Computed values

Within optB86b-vdW, Pd (Fm-3m) (+1.5% biaxial strain in the (111) plane, other dimensions held) is found to have a calculated band gap of 0.0 eV. Experiment gives unstrained Pd (Fm-3m) a band gap of 0 eV (a metal, no gap). HgPdTeO6 (P-31c) was studied in HSE06, where its calculated band gap equals 2.9 eV. Within r2SCAN+rVV10, Hf(HPO4)2·H2O (P21/c) is found to have a shear modulus of 27.6 GPa, a Young's modulus of 59.9 GPa, a Poisson ratio of 0.08, a density of 3.80 g/cm³, a hydrostatic bulk modulus of 23.9 GPa and a universal anisotropy index of 1.6. Valence-band holes in Bi6SeO12 (R-3) was studied in r2SCAN + spin-orbit coupling, where its Seebeck coefficient at 900 K (doping 1e+18 per cm³) equals 784 μV/K, its Seebeck coefficient at 900 K (doping 1e+19 per cm³) equals 586 μV/K, its Seebeck coefficient at 900 K (doping 1e+20 per cm³) equals 388 μV/K and its Seebeck coefficient at 900 K (doping 1e+21 per cm³) equals 192 μV/K. Within WC, a 2D slab of MgCl2 (magnesium dichloride) (under an in-plane biaxial strain of -0.5%) is found to have a hole mass (harmonic mean over directions) of 0.925 m_e, an energy relative to the unstrained cell of 0.260 meV/atom and a mean in-plane stress, positive in tension of -0.248 N/m. Within PBEsol, SrH2CdO2Cl2 (P3m1) is found to have a volume of 16 Å³ per atom. Within HSE06 + spin-orbit coupling, the Cd0.1875Zn0.8125S/ZnSe0.5S0.5 heterojunction (substrate: Zn0.6875Mg0.3125S(001)) is found to have an electron barrier from the first layer into the second of 0.171 eV, a hole barrier from the first layer into the second of -0.440 eV, a calculated first layer's gap of 3.038 eV and a calculated second layer's gap of 2.769 eV. Al3Mo2Cu (P4/mmm) was studied in HISS, where its lowest optical phonon at the zone centre (negative if imaginary) equals 80.01 cm⁻¹. Within r2SCAN, NiIr7 (I4/mmm) is found to have a density of 21.07 g/cm³, a mean distance to the nearest neighbour of 2.678 Å, a lattice constant a of 3.811 Å, a lattice constant c of 15.24 Å and a mean distance from the Ir site to its 12 nearest neighbours of 2.695 Å. Y3MgIn3Te8 (R-3m) was studied in r2SCAN+rVV10, where its field gradient Vzz (In) equals 2.22 ×10²¹ V/m², its field gradient's asymmetry (In) equals 0.45, its quadrupole coupling size (In) equals 41.3 MHz and its highest NQR line (In) equals 6.78 MHz. Within r2SCAN+rVV10, N2O3 (nitrogen sesquioxide) (P212121) is found to have a mean electron mass of 13.00 electron masses. Within r2SCAN, NaCa3Si2N5 (C2/c) is found to have an energy of formation of -1.3 eV per atom. Within HSE06, CaRhNiSi2 (I-4m2) (uniaxial [110] strain of +2.4%) (remark: without LO-TO splitting) is found to have a top optical phonon of 373 cm⁻¹. RbZnAuTe2 (Cmme) (+1.2% biaxial strain in the (010) plane) was studied in r2SCAN, where its volume equals 34 Å³ per atom. Within r2SCAN + spin-orbit coupling, KNa2P3O9 (P-1) is found to have a valence spin splitting of 0.00 meV, a valence spin splitting coefficient α of 0.00 eV Å, a conduction spin splitting of 0.00 meV and a conduction spin splitting coefficient α of 0.00 eV Å. Cu2Au4AlSn (R-3m) was studied in r2SCAN, where its elastic constant (C11) equals 180 GPa, its elastic constant (C12) equals 112 GPa, its elastic constant (C13) equals 101 GPa, its elastic constant (C33) equals 110 GPa, its elastic constant (C44) equals 17.6 GPa and its elastic constant (C14) equals -23.4 GPa. TaVIr6Al4 (I4/mmm) (uniaxial [001] strain of +2.4%) was studied in PBEsol, where its lowest optical phonon at the zone centre (negative if imaginary) equals 86.26 cm⁻¹. A substitutional arsenic impurity at the selenium site in wurtzite beryllium selenide (P63mc) (at the chemical potential limit most favorable to the defect) was studied in r2SCAN with HSE06 band edges (remark: further charges may be stable), where its formation energy with Fermi level at valence band top (charge 0) equals 1.10 eV and its formation energy with Fermi level at valence band top (charge -1) equals 2.13 eV. Within r2SCAN, Sc4As3Te (Cmmm) is found to have a mean phonon frequency (Sc) of 191 cm-1, a mean phonon frequency (As) of 165 cm-1 and a mean phonon frequency (Te) of 125 cm-1. Within HSE06 + spin-orbit coupling, holes in AgZn2GaSe4 (Pm) is found to have a Seebeck coefficient at 300 K (doping 1e+18 per cm³) of 448 μV/K, a Seebeck coefficient at 300 K (doping 1e+19 per cm³) of 257 μV/K, a Seebeck coefficient at 300 K (doping 1e+20 per cm³) of 106 μV/K and a Seebeck coefficient at 300 K (doping 1e+21 per cm³) of 30 μV/K. Li2UMoO6 (P1) was studied in HSE06, where its calculated band gap equals 1.5 eV. SrNiP2O7 (P21/c) was studied in r2SCAN+U, where its bulk modulus equals 72 GPa. A randomly mixed alloy of Zn0.5Mg0.5SiP2 (I-42d) was studied in r2SCAN, where its mean nearest neighbour distances (Mg–P) equals 2.51 Å and its mean nearest neighbour distances (Zn–P) equals 2.40 Å. LiTiO(PO4) (P-1) was studied in r2SCAN, where its bulk over shear modulus equals 1.73, its longitudinal sound speed equals 7.10 km/s, its transverse sound speed equals 4.06 km/s, its mean sound speed equals 4.51 km/s, its Debye temperature equals 607 K and its minimum lattice thermal conductivity equals 1.7 W/(m K). Within r2SCAN, Y2ZrPd3Al3 (Amm2) is found to have a plasma frequency of 3.60 eV, a rms Fermi velocity of 3.88 ×10⁵ m/s, a resistivity times mean free path of 17.0 ×10⁻¹⁶ Ω m², a lowest plasma frequency of 2.48 eV, a highest plasma frequency of 5.09 eV and a resistivity times mean free path along best axis of 9.16 ×10⁻¹⁶ Ω m². The (010) face of Pb3SnSe4 (C2/m) (6.4 Å thick film) was studied in PET-MAD-S 1.6 (machine-learned potential), where its surface energy equals 0.5 J/m². Within r2SCAN, KRaY(BO3)2 (R3m) is found to have an electrons per atom (filled shells, O 2p) of 5.0 and a band centre from the valence band top (filled shells, O 2p) of -2.68 eV. YCu2Al4 (Pnma) was studied in r2SCAN, where its interband ε2 (0.5 eV) equals 59, its interband ε2 (0.75 eV) equals 51, its interband ε2 (1 eV) equals 32, its interband ε2 (1.25 eV) equals 27, its interband ε2 (1.5 eV) equals 25 and its interband ε2 (2 eV) equals 28. pyrochlore lanthanum zirconate (110) on a c-BN(110) substrate was studied in r2SCAN+rVV10, where its work of separation equals 1.06 J/m², its shortest distance across equals 1.46 Å and its interface dipole equals -2.21 eV. Within r2SCAN+rVV10, amorphous antimony-selenium-sulfur (28 at.% Sb, 52 at.% Se and 20 at.% S) (remark: a learned potential made the glass; this method failed its lab check; its conductivities tend to be low) is found to have a Allen-Feldman thermal conductivity (600 K) of 0.169 W/(m K). Ba4SrO5 (I4/m) was studied in r2SCAN, where its elastic constant (C16) equals 2.9 GPa. Within PBEsol+DMFT, Zr4Pd4In2BiSb (I-4) is found to have a largest lasting moment of a d shell in the paramagnet of 0.000 μB and a largest instantaneous moment of a d shell of 0.801 μB.